Computed values

formula; symmetry; case; method; valence band maximum below the vacuum level [eV]
CsHS; #87; (101) face, film thickness 12.0 Å; DFT (PBEsol); 4.4
NaNbO2F2; P21/c; (100) surface, ending in F over Na, from the bulk band edges; r2SCAN meta-GGA; 7.4
SrSbO2Cl; #11; (010) face, film thickness 12.5 Å; HSE06 hybrid DFT; 5.9
Sr2Ca(PO4)2; R-3m; (0001) surface, ending in Sr over 3 O, from the bulk band edges; HSE06 hybrid DFT; 5.1
YAlS3; #62; (010) face, top layer a half layer of Al, then S, from the bulk band edges; HSE06 hybrid DFT; 6.4
Cd3Zn2S2Te3; #44; (100) face, film thickness 6.4 Å; HSE06 hybrid DFT; 5.5
Y2Se3; R-3c; (10-11) surface, 11.7 Å film; r2SCAN+rVV10; 5.7
beta-Zn2P2O7; #12; (110) face, top layer 2 O, then Zn, from the bulk band edges; HSE06 hybrid DFT; 8.6
Ga2TeSe4; #87; (101) face, top layer Se, then Ga, from the bulk band edges; r2SCAN+rVV10; 5.8
LaAlH6; #166; (11-20) face, top layer 2 H, then LaAlH2, from the bulk band edges; r2SCAN meta-GGA; 6.0
NaIO3; #62; (100) face, film thickness 9.6 Å; HSEsol; 7.9
K2GeOS2; #12; (001) face; r2SCAN meta-GGA; 5.9
Al2Te2Se; #44; (110) face, top layer Te, then Al, from the bulk band edges; HSE06 hybrid DFT; 6.3
Cu2MoSe4; I-42m; sheet, 3 layers; optPBE-vdW; 5.4
Ge2O3F2; #2; (110) face, top layer a half layer of F, then GeF, from the bulk band edges; HSE06 hybrid DFT; 8.8
MgY2F8; #12; (001) face, film thickness 8.6 Å; DFT-LDA; 8.3